| compound | space group | system | functional | calculated energy gap of the photodiode's absorbing layer [eV] |
|---|---|---|---|---|
| lithium copper antimonide (Li2CuSb) | F-43m | wavelength: 650, thickness: 1000, diameter: 30, bias: 2, gap: HSE06, bands: semilocal | HSE06, with r2SCAN's spin-orbit correction | 0.78 |